With r2SCAN meta-GGA, we obtain for La3Ni2Si2 in No. 71 an absorption of a small sphere in water (400 to 700 nm) of 19 μm²/μm³ and an absorption of a small sphere in water (700 to 1350 nm) of 5.9 μm²/μm³.
Calculations on Pd5Pt2Al in No. 55 with r2SCAN meta-GGA yield an absorption of a small sphere in water (400 to 700 nm) of 15 μm²/μm³ and an absorption of a small sphere in water (700 to 1350 nm) of 3.0 μm²/μm³.
Calculations on Zr2Zn15Al2 in No. 166 with r2SCAN meta-GGA yield an absorption of a small sphere in water (400 to 700 nm) of 7.9 μm²/μm³ and an absorption of a small sphere in water (700 to 1350 nm) of 3.7 μm²/μm³.
Calculations on La3Cu2Zn in No. 65 with r2SCAN meta-GGA yield an absorption of a small sphere in water (400 to 700 nm) of 21 μm²/μm³ and an absorption of a small sphere in water (700 to 1350 nm) of 6.6 μm²/μm³.
Calculations on La4SbTe3 in Cmmm with r2SCAN+rVV10 yield an absorption of a small sphere in water (400 to 700 nm) of 12 μm²/μm³ and an absorption of a small sphere in water (700 to 1350 nm) of 22 μm²/μm³.
Calculations on Sr3Mg2Sn9 in No. 71 with r2SCAN meta-GGA yield an absorption of a small sphere in water (400 to 700 nm) of 12 μm²/μm³ and an absorption of a small sphere in water (700 to 1350 nm) of 4.1 μm²/μm³.
Calculations on CuAgGa in No. 12 with r2SCAN meta-GGA yield an absorption of a small sphere in water (400 to 700 nm) of 17 μm²/μm³ and an absorption of a small sphere in water (700 to 1350 nm) of 3.0 μm²/μm³.
Calculations on SrNiSi2 in No. 166 with r2SCAN meta-GGA yield an absorption of a small sphere in water (400 to 700 nm) of 17 μm²/μm³ and an absorption of a small sphere in water (700 to 1350 nm) of 11 μm²/μm³.